We ran r²SCAN on monoclinic KSrCuH4 (P21/m) and found that its second-order elastic constant C11 is 49.7 GPa, its second-order elastic constant C12 is 9.3 GPa, its second-order elastic constant C13 is 13.6 GPa, its second-order elastic constant C22 is 46.4 GPa, its second-order elastic constant C23 is 13.7 GPa and its second-order elastic constant C33 is 48.2 GPa.
We ran r²SCAN on Am (Fm-3m) and found that its second-order elastic constant C11 is 33.2 GPa, its second-order elastic constant C12 is 18.6 GPa and its second-order elastic constant C44 is 23.1 GPa.
We ran r²SCAN on monoclinic Er2CoSi2 (C2/m) and found that its second-order elastic constant C44 is 80.7 GPa, its second-order elastic constant C55 is 66.2 GPa, its second-order elastic constant C66 is 86.5 GPa, its second-order elastic constant C15 is -7.3 GPa, its second-order elastic constant C25 is 0.7 GPa and its second-order elastic constant C35 is -0.7 GPa.
We ran r²SCAN on orthorhombic Mn2Pd6Au (Fmmm) and found that its second-order elastic constant C44 is 88.6 GPa, its second-order elastic constant C55 is 68.7 GPa and its second-order elastic constant C66 is 86.0 GPa.
When monoclinic HfZr2Ni3PdAs4 (Pm) is calculated with r²SCAN, the second-order elastic constant C11 is 198 GPa, the second-order elastic constant C12 is 96.6 GPa, the second-order elastic constant C13 is 94.8 GPa, the second-order elastic constant C22 is 225 GPa, the second-order elastic constant C23 is 111 GPa and the second-order elastic constant C33 is 251 GPa.
When Tl2SnAs2S6 (P-3) is calculated with r2SCAN+rVV10, the second-order elastic constant C11 is 90.0 GPa, the second-order elastic constant C12 is 41.5 GPa, the second-order elastic constant C13 is 14.4 GPa, the second-order elastic constant C33 is 44.0 GPa, the second-order elastic constant C44 is 12.1 GPa and the second-order elastic constant C14 is 1.7 GPa.
When monoclinic Ti3Nb2Mo2 (C2/m) is calculated with r²SCAN, the second-order elastic constant C11 is 223 GPa, the second-order elastic constant C12 is 120 GPa, the second-order elastic constant C13 is 126 GPa, the second-order elastic constant C22 is 249 GPa, the second-order elastic constant C23 is 126 GPa and the second-order elastic constant C33 is 249 GPa.
We ran r²SCAN on K3B3O4(OH)4·2H2O (Cmc21) and found that its second-order elastic constant C11 is 73.1 GPa, its second-order elastic constant C12 is 29.8 GPa, its second-order elastic constant C13 is 27.9 GPa, its second-order elastic constant C22 is 65.3 GPa, its second-order elastic constant C23 is 18.5 GPa and its second-order elastic constant C33 is 54.0 GPa.
We ran r²SCAN on tetragonal CaAg2GaS4 (I-42m) and found that its second-order elastic constant C11 is 117 GPa, its second-order elastic constant C12 is 59.5 GPa, its second-order elastic constant C13 is 30.0 GPa, its second-order elastic constant C33 is 82.7 GPa, its second-order elastic constant C44 is 13.3 GPa and its second-order elastic constant C66 is 19.2 GPa.
We ran r²SCAN on wolframite-type gallium niobate and found that its second-order elastic constant C11 is 327 GPa, its second-order elastic constant C12 is 170 GPa, its second-order elastic constant C13 is 176 GPa, its second-order elastic constant C22 is 314 GPa, its second-order elastic constant C23 is 132 GPa and its second-order elastic constant C33 is 362 GPa.
We ran r²SCAN on orthorhombic SrCaRu2O6 (Pmc21) and found that its second-order elastic constant C44 is 106 GPa, its second-order elastic constant C55 is 83.9 GPa and its second-order elastic constant C66 is 71.5 GPa.
We ran r²SCAN on orthorhombic LaCu2Sn (Pmmn) and found that its second-order elastic constant C44 is 26.6 GPa, its second-order elastic constant C55 is 38.0 GPa and its second-order elastic constant C66 is 41.3 GPa.
When monoclinic Ba2GeTe5 (Cm) is calculated with r2SCAN+rVV10, the second-order elastic constant C11 is 39.5 GPa, the second-order elastic constant C12 is 17.7 GPa, the second-order elastic constant C13 is 13.0 GPa, the second-order elastic constant C22 is 64.9 GPa, the second-order elastic constant C23 is 11.8 GPa and the second-order elastic constant C33 is 50.0 GPa.
We ran r²SCAN on tetragonal YFe8Al4 (I4/mmm) and found that its second-order elastic constant C11 is 231 GPa, its second-order elastic constant C12 is 57.9 GPa, its second-order elastic constant C13 is 63.7 GPa, its second-order elastic constant C33 is 253 GPa, its second-order elastic constant C44 is 77.3 GPa and its second-order elastic constant C66 is 26.2 GPa.
When FeNiP6 (C2/m) is calculated with r²SCAN, the second-order elastic constant C44 is 114 GPa, the second-order elastic constant C55 is 128 GPa, the second-order elastic constant C66 is 114 GPa, the second-order elastic constant C15 is 1.3 GPa, the second-order elastic constant C25 is 0.2 GPa and the second-order elastic constant C35 is -1.2 GPa.
We ran r2SCAN+rVV10 on triclinic InSnSe3 (P-1) and found that its second-order elastic constant C44 is 19.4 GPa, its second-order elastic constant C55 is 16.8 GPa, its second-order elastic constant C66 is 10.9 GPa, its second-order elastic constant C14 is -0.4 GPa, its second-order elastic constant C15 is 0.1 GPa and its second-order elastic constant C16 is -0.9 GPa.
We ran r²SCAN on Y4Mg5Co2 (P2/m) and found that its second-order elastic constant C11 is 71.0 GPa, its second-order elastic constant C12 is 28.4 GPa, its second-order elastic constant C13 is 25.6 GPa, its second-order elastic constant C22 is 60.1 GPa, its second-order elastic constant C23 is 38.2 GPa and its second-order elastic constant C33 is 76.5 GPa.
We ran r²SCAN on 6H-Ba4Ta2O9 (P63/m) and found that its second-order elastic constant C11 is 142 GPa, its second-order elastic constant C12 is 69.5 GPa, its second-order elastic constant C13 is 57.5 GPa, its second-order elastic constant C33 is 104 GPa and its second-order elastic constant C44 is 35.5 GPa.
We ran r2SCAN+U on orthorhombic CaV4O10 (Pmm2) and found that its second-order elastic constant C44 is 20.8 GPa, its second-order elastic constant C55 is 31.7 GPa and its second-order elastic constant C66 is 63.6 GPa.
When CrRh2Pt8 (C2/m) is calculated with r²SCAN, the second-order elastic constant C44 is 119 GPa, the second-order elastic constant C55 is 79.7 GPa, the second-order elastic constant C66 is 120 GPa, the second-order elastic constant C15 is -15.4 GPa, the second-order elastic constant C25 is 0.8 GPa and the second-order elastic constant C35 is 14.5 GPa.
When monoclinic SrMnN2 (P21/c) is calculated with r²SCAN, the second-order elastic constant C11 is 129 GPa, the second-order elastic constant C12 is 97.0 GPa, the second-order elastic constant C13 is 81.8 GPa, the second-order elastic constant C22 is 113 GPa, the second-order elastic constant C23 is 68.7 GPa and the second-order elastic constant C33 is 111 GPa.
We ran r2SCAN+rVV10 on monoclinic Ca2YScTe4 (P2/m) and found that its second-order elastic constant C44 is 46.5 GPa, its second-order elastic constant C55 is 46.5 GPa, its second-order elastic constant C66 is 34.0 GPa, its second-order elastic constant C15 is -18.5 GPa, its second-order elastic constant C25 is 18.4 GPa and its second-order elastic constant C35 is -0.1 GPa.
When C15 YPt2 is calculated with r²SCAN, the second-order elastic constant C11 is 260 GPa, the second-order elastic constant C12 is 138 GPa and the second-order elastic constant C44 is 96.9 GPa.
We ran r2SCAN+rVV10 on orthorhombic Rb2AuBi (Cmcm) and found that its second-order elastic constant C11 is 33.6 GPa, its second-order elastic constant C12 is 11.2 GPa, its second-order elastic constant C13 is 4.8 GPa, its second-order elastic constant C22 is 34.7 GPa, its second-order elastic constant C23 is 17.4 GPa and its second-order elastic constant C33 is 22.1 GPa.
When orthorhombic CrRh4Al3 (Pmmm) is calculated with r²SCAN, the second-order elastic constant C44 is 69.4 GPa, the second-order elastic constant C55 is 126 GPa and the second-order elastic constant C66 is 126 GPa.
We ran r2SCAN+U on CrTi(PO4)2 (P1) and found that its second-order elastic constant C11 is 193 GPa, its second-order elastic constant C12 is 115 GPa, its second-order elastic constant C13 is 96.6 GPa, its second-order elastic constant C22 is 217 GPa, its second-order elastic constant C23 is 100 GPa and its second-order elastic constant C33 is 206 GPa.
We ran r²SCAN on MgMoB4 (Immm) and found that its second-order elastic constant C44 is 163 GPa, its second-order elastic constant C55 is 202 GPa and its second-order elastic constant C66 is 251 GPa.
When orthorhombic barium disilicate is calculated with r²SCAN, the second-order elastic constant C44 is 37.8 GPa, the second-order elastic constant C55 is 31.9 GPa and the second-order elastic constant C66 is 36.4 GPa.
When tetragonal Y2ScPt4Ga3 (P-4m2) is calculated with r²SCAN, the second-order elastic constant C11 is 151 GPa, the second-order elastic constant C12 is 128 GPa, the second-order elastic constant C13 is 111 GPa, the second-order elastic constant C33 is 209 GPa, the second-order elastic constant C44 is 24.9 GPa and the second-order elastic constant C66 is 70.6 GPa.
We ran r²SCAN on Mn2GeSe4 (Pnma) and found that its second-order elastic constant C11 is 79.1 GPa, its second-order elastic constant C12 is 34.4 GPa, its second-order elastic constant C13 is 30.5 GPa, its second-order elastic constant C22 is 76.5 GPa, its second-order elastic constant C23 is 29.7 GPa and its second-order elastic constant C33 is 119 GPa.
We ran r2SCAN+rVV10 on Cs2CuAuI6 (I4/mmm) and found that its second-order elastic constant C11 is 28.4 GPa, its second-order elastic constant C12 is 12.9 GPa, its second-order elastic constant C13 is 6.1 GPa, its second-order elastic constant C33 is 33.0 GPa, its second-order elastic constant C44 is 5.2 GPa and its second-order elastic constant C66 is 10.7 GPa.
We ran r²SCAN on tetragonal Zr8Pd3Zn (P4/mmm) and found that its second-order elastic constant C11 is 201 GPa, its second-order elastic constant C12 is 78.1 GPa, its second-order elastic constant C13 is 102 GPa, its second-order elastic constant C33 is 142 GPa, its second-order elastic constant C44 is 67.7 GPa and its second-order elastic constant C66 is 46.7 GPa.